Computed values

| compound | symmetry | system | functional | remark | result |
|---|---|---|---|---|---|
| KCo(SO4)2 | C2/m | - | r2SCAN+U shifted to the HSE06 gap | - | refractive index at long wavelengths 1.80; electronic permittivity 3.26; refractive index at 589 nm 1.97; birefringence at long wavelengths 0.084; birefringence at 589 nm 0.149; onset of direct absorption at 1 per μm 2.56 eV |
| CrAu₂O₂ | P3̄m1, No. 164 | +1% biaxial strain in the (0001) plane | PBEsol | - | lowest optical phonon at the zone centre (negative if imaginary) 27.19 cm⁻¹ |
| AgPt | Pmmn, No. 59 | - | r2SCAN | - | colour CIELAB (L*) 82; colour CIELAB (a*) 1; colour CIELAB (b*) 8; colour CIELAB (C*) 8 |
| ZnCu₂SiTe₃S | Cm, No. 8 | - | r2SCAN | signs depend on the cell's orientation | piezoelectric strain coefficient (d31) 1.7 pC/N; piezoelectric strain coefficient (d32) -0.8 pC/N; piezoelectric strain coefficient (d33) 0.2 pC/N; piezoelectric strain coefficient (d35) 0.0 pC/N |
| AlSrSi₂ | P3̄m1, No. 164 | neutral Al monovacancy, 32-atom cell, from the pure elements | PBEsol | - | defect formation energy 2.3 eV |
| Ba3MgTa2O9 | P-3m1 | K on Ba's site, site 2d at 1/3 2/3 0.34 | r2SCAN with HSE06 band edges | further charges may be stable | zero phonon line (electron capture at charge 0) 4.16 eV; relaxation energy (electron capture at charge 0) 1.22 eV; mean phonon energy (electron capture at charge 0) 52 meV; lower bound on the Huang Rhys factor (electron capture at charge 0) 23.3; classical barrier to nonradiative capture (electron capture at charge 0) 1.78 eV; emission peak if radiative (electron capture at charge 0) 2.94 eV |
| SnAu₄Y | P4/mmm, No. 123 | neutral Sn monovacancy, 24-atom cell | rMS-RPBEl | - | density of states within about 0.4 eV of the Fermi level 0.380 states/eV per atom |
| BiNi₆La₁₂ | Im3̄, No. 204 | - | r2SCAN | - | mean Bader charge (La) 0.89 e; mean Bader charge (Ni) -1.41 e; mean Bader charge (Bi) -1.76 e |
| NiMnAs | F4̄3m, No. 216 | - | r2SCAN | - | interband ε2 (3 eV) 13; interband ε2 (5 eV) 9.0 |
| Cu2OSe | Cmcm | - | r2SCAN | - | resistivity times mean free path along worst axis 29.2 ×10⁻¹⁶ Ω m² |
| SrNiIrAl5 | Imm2 | - | r2SCAN | - | states at the Fermi level per eV per atom of its element (Sr 4d) 0.35; states at the Fermi level per eV per atom of its element (Ni 3d) 0.33; states at the Fermi level per eV per atom of its element (Ir 5d) 0.43; states at the Fermi level per eV per atom of its element (Al 3p) 0.31 |
| UTeS | Pnma, No. 62 | - | r2SCAN | - | field gradient Vzz (Te) -6.37 ×10²¹ V/m²; field gradient's asymmetry (Te) 0.18; field gradient Vzz (S) 0.85 ×10²¹ V/m²; field gradient's asymmetry (S) 0.16; quadrupole coupling size (S) 1.43 MHz; highest NQR line (S) 0.719 MHz |